{"formula": "ordered PbSe0.875Te0.125", "sg": "C2/m", "xc": "PET-OMAD-S (machine-learned potential)", "unit-cell volume [Å³]": 929.5, "number of atoms in the cell": 32}
{"formula": "Sn3Si5GeC3", "sg": "Cm", "xc": "PBEsol", "unit-cell volume [Å³]": 434.8, "number of atoms in the cell": 24}
{"formula": "MgZr3Ir2NiIn2", "sg": "Amm2", "xc": "HSE12s", "unit-cell volume (Z = 2) [Å³]": 326.4}
{"formula": "Zn7Sb", "sg": "P-6m2", "xc": "r2SCAN", "unit-cell volume (Z = 1) [Å³]": 136.1}